Calculated properties

With DFT (r2SCAN), we obtain for AgRbH2 (I-42d) a volume of 17.5 Å³/atom. With DFT (r2SCAN), we obtain for Ga4Sr3 (Cmcm) a colour CIELAB (L*) of 81, a colour CIELAB (a*) of -1, a colour CIELAB (b*) of 6 and a colour CIELAB (C*) of 6. Calculations on Ni4CaSbP2 (P4/mmm) with DFT (r2SCAN) yield a plasma frequency of 4.42 eV, a rms Fermi velocity of 4.18 ×10⁵ m/s, a resistivity times mean free path of 11.0 ×10⁻¹⁶ Ω m², a lowest plasma frequency of 4.30 eV, a highest plasma frequency of 4.47 eV and a resistivity times mean free path along best axis of 10.6 ×10⁻¹⁶ Ω m². Calculations on Pt6IrRh5 (Immm) with DFT (r2SCAN) yield a plasma frequency of 7.05 eV, a rms Fermi velocity of 4.13 ×10⁵ m/s, a resistivity times mean free path of 4.50 ×10⁻¹⁶ Ω m², a lowest plasma frequency of 7.02 eV, a highest plasma frequency of 7.07 eV and a resistivity times mean free path along best axis of 4.45 ×10⁻¹⁶ Ω m².